DFT results

MACE-MPA-0 (machine-learned potential) gives CoPtCu10 in C2/m (at 6 GPa) a min. optical phonon freq. at Γ (imag. as negative) of 88.13 cm-1.
MACE-MPA-0 (machine-learned potential) predicts that ordered Ta$_{3}$Al$_{0.5}$Ga$_{0.5}$ in Pm$\bar{3}$ has a min. optical phonon freq. at Γ (imag. as negative) of 44.64 cm-1.
HSE06 predicts that YPo in P6$_{3}$/mmc has a min. optical phonon freq. at Γ (imag. as negative) of 78.68 cm-1.
r²SCAN predicts that ScPdNiIn in F$\bar{4}$3m has a min. optical phonon freq. at Γ (imag. as negative) of 103.2 cm-1, a λ of 0.437 and an electronic mean free path at T = 300 K of 5.999 nm.
r²SCAN gives ordered Mg$_{0.5}$Hg$_{0.5}$S$_{0.25}$Se$_{0.75}$ in P3m1 a min. optical phonon freq. at Γ (imag. as negative) of 21.00 cm-1.
r²SCAN gives Al$_{7}$P$_{2}$N$_{3}$Sb$_{2}$ in R3m a min. optical phonon freq. at Γ (imag. as negative) of -29.25 cm-1.
PBEsol gives CaCo$_{3}$B$_{2}$ in P6/mmm a min. optical phonon freq. at Γ (imag. as negative) of 163.7 cm-1, a phonon-limited basal-plane resistivity at 300 K of 15.10 μΩ cm, a c-axis ρ$_{e}$-ph at 300 K of 8.450 μΩ cm, a λ of 0.128 and an electronic mean free path at T = 300 K of 17.25 nm.
HSE06 predicts that Na$_{4}$BaSb$_{2}$ in R$\bar{3}$m (in the unit cell of Na$_{4}$BaAs$_{2}$) has a min. optical phonon freq. at Γ (imag. as negative) of 49.34 cm-1.
PET-OMat-S (machine-learned potential) predicts that Pd2Ga3 in P63/mmc has a min. optical phonon freq. at Γ (imag. as negative) of 58.71 cm-1.
SOGGA gives Ba$_{3}$MgO$_{4}$ in Cmmm a min. optical phonon freq. at Γ (imag. as negative) of -191.1 cm-1, a direction-averaged optical dielectric constant of 4.396 and a long-wavelength refractive index n$_{∞}$ averaged over polarisation directions of 2.097.
r²SCAN predicts that Au2Ag2SnSb in I4mm (on the lattice of Au2Cu2SnSb) has a min. optical phonon freq. at Γ (imag. as negative) of 47.56 cm-1.
r²SCAN predicts that BaZrF6 in Cmme (+3% biaxial strain in the (001) plane, other dimensions held) has a min. optical phonon freq. at Γ (imag. as negative) of 53.92 cm-1.
HSE06 gives GaBAs$_{2}$ in R3m a min. optical phonon freq. at Γ (imag. as negative) of 92.22 cm-1.
PET-OMAD-S+D3(BJ) (machine-learned potential) gives ScBrI$_{2}$ in C2/m a min. optical phonon freq. at Γ (imag. as negative) of 40.19 cm-1.
SevenNet-0 (machine-learned potential) gives NiPd$_{2}$In$_{3}$ in P$\bar{3}$m1 (in the unit cell of Pd$_{2}$PtIn$_{3}$) a min. optical phonon freq. at Γ (imag. as negative) of 17.22 cm-1.
HSE06 gives HfTaSi$_{2}$C$_{4}$ in P3m1 a min. optical phonon freq. at Γ (imag. as negative) of 62.59 cm-1.